{"formula": "BeB2C2", "sg": "No. 59", "xc": "r²SCAN", "volume [Å³ per atom]": 7.8}